Calculated properties

Formula & Space group & Case & Method & Result \\
\hline
NdTeF & P4/nmm & temp. 300 K & r2SCAN meta-GGA & a-axis κ_ph within one 100 nm crystallite 2.5 W/m·K; lattice thermal conductivity κ_L of an individual 100 nm crystallite along the b axis 2.5 W/m·K; κ_L along c in a single 100 nm grain 1.4 W/m·K \\
film of monoclinic Ir4Si5 (10-1) on fcc Cu (110) & - & - & r2SCAN+rVV10 & ideal work of separation 3.30 J m-2; minimum interfacial distance 2.41 angstrom; contact potential difference Φ(film) − Φ(substrate) 0.0876 eV \\
C11H8IN3O & P-1 & - & r2SCAN+rVV10 & bulk modulus K 14 GPa \\
Cd2Gd & P6/mmm & - & SevenNet-0 (machine-learned potential) & cell volume per atom 25.2 Å^3/atom \\